DFT results

We ran r2SCAN meta-GGA on Ga₂LiSbO₆ (C2/c) and found that its volume of the conventional unit cell (40 atoms) is 442.4 Å³.
When KAlTe2 (C2/c) is calculated with DFT (PBEsol), the volume of the conventional unit cell is 568.3 Å³, the number of atoms in the cell is 16 and the volume per atom is 35.52 Å³.
We ran r2SCAN+rVV10 on LiTiPdAl (F-43m) and found that its volume of the conventional unit cell is 227.8 Å³ and its number of atoms in the cell is 16.
We ran HSE06 hybrid DFT on Cu₂As (Fm3̄m) and found that its volume of the conventional unit cell is 185.3 Å³ and its number of atoms in the cell is 12.
When SnMgLi₂S₄ (Pc) is calculated with MACE-MPA-0 (machine-learned potential), the volume of the conventional unit cell is 364.9 Å³ and the number of atoms in the cell is 16.
We ran DFT (PBEsol) on TaTiGe (I4/mmm) and found that its volume of the conventional unit cell is 200.1 Å³ and its number of formula units Z is 4.
When ScCu4Al (F-43m) is calculated with r2SCAN meta-GGA, the volume of the conventional unit cell is 327.4 Å³ and the number of atoms in the cell is 24.
When Bi₃CsSe₅ (Pnma) is calculated with vdW-DF-cx, the volume of the conventional unit cell (Z = 4) is 1155 Å³.
When Ga₃NP₂ (P3m1) is calculated with PBEsol+D3(BJ), the volume of the conventional unit cell is 102.0 Å³ and the number of formula units Z is 1.
We ran MS1 on CuAuBa₂ (P4/mmm) and found that its volume of the conventional unit cell (4 atoms) is 124.6 Å³.
When Ni4BC (I422) is calculated with DFT (PBEsol), the volume of the conventional unit cell (12 atoms) is 100.9 Å³ and the volume per atom is 8.407 Å³.
We ran r2SCAN+U on Ni₃Fe₂TiP₆O₂₄ (R3) and found that its volume of the conventional unit cell (hexagonal axes) is 1273 Å³, its number of formula units Z is 3 and its volume per atom is 11.79 Å³.
When Li4AlB6 (P-6m2) is calculated with r2SCAN meta-GGA, the volume of the conventional unit cell (Z = 1) is 120.4 Å³.
When ZnSm (Pm3̄m) is calculated with r2SCAN meta-GGA, the volume of the conventional unit cell is 47.40 Å³ and the number of formula units Z is 1.
We ran r2SCAN+U on LuYb₃CeO₅ (R3m) and found that its volume of the conventional unit cell (hexagonal axes, Z = 3) is 418.2 Å³.
We ran r2SCAN+rVV10 on SnZnLi₂Se₂Te₂ (C2) and found that its volume of the conventional unit cell (16 atoms) is 433.9 Å³ and its volume per atom is 27.12 Å³.